{"compound": "Ca₄SnPbTe₆", "space_group": "C2/m, no. 12", "method": "r2SCAN", "conventional cell volume [Å³]": 794.3, "number of formula units Z": 2}
{"compound": "Mn7S2Cl10", "space_group": "P-3m1", "method": "r2SCAN+U+rVV10", "unit cell volume [Å³]": 412.5, "number of atoms in the cell": 19}
{"compound": "MgRu2Se5", "space_group": "P63/mmc", "method": "r2SCAN+rVV10", "unit cell volume [Å³]": 321.6, "number of atoms in the cell": 16, "volume per atom [Å³]": 20.10}
{"compound": "magnesium hafnate", "space_group": "R3̄, no. 148", "method": "PBEsol", "cell volume (hexagonal axes) [Å³]": 340.3, "number of atoms in the cell": 30, "volume per atom [Å³]": 11.34}
{"compound": "Sc₆FeCoAg₄", "space_group": "Amm2, no. 38", "method": "PBEsol", "unit cell volume [Å³]": 424.5, "number of atoms in the cell": 24}
{"compound": "Cr₃NaN", "space_group": "P4̄m2, no. 115", "method": "PBE", "cell volume V [Å³]": 67.48, "number of formula units Z": 1}
{"compound": "ZrTeO₅", "space_group": "Amm2, no. 38", "method": "PBEsol", "volume of the conventional unit cell [Å³]": 202.6, "number of atoms in the cell": 14}
{"compound": "PtNi3Al4", "space_group": "Im-3m", "method": "r2SCAN", "cell volume V [Å³]": 200.3, "number of formula units Z": 2}
{"compound": "BaAl2Hf2O8", "space_group": "P-3", "method": "LAK", "conventional cell volume (13 atoms) [Å³]": 230.7}
{"compound": "ScPdSn", "space_group": "P6₃mc, no. 186", "method": "PBEsol", "unit cell volume [Å³]": 115.0, "number of atoms in the cell": 6}
{"compound": "BeZn₂Te₃", "space_group": "P3m1, no. 156", "method": "HSEsol", "unit cell volume [Å³]": 155.5, "number of atoms in the cell": 6}
{"compound": "Cu₈Ga", "space_group": "I4/mmm, no. 139", "method": "r2SCAN+rVV10", "volume of the unit cell (Z = 2) [Å³]": 209.0, "volume per atom [Å³]": 11.61}